r2SCAN with HSE06's opening run on amorphous SiO2/largely crystalline HfO2 with an oxide layer of 75% In and 25% Mg (remark: a learned potential made the glass) finished: computed slab bandgap = 3.983 eV
r2SCAN with HSE06's opening run on amorphous SiO2/predominantly crystalline HfO2 with an oxide layer of 75% lutetium and 25% niobium (remark: a learned potential made the glass) finished: computed slab bandgap = 4.433 eV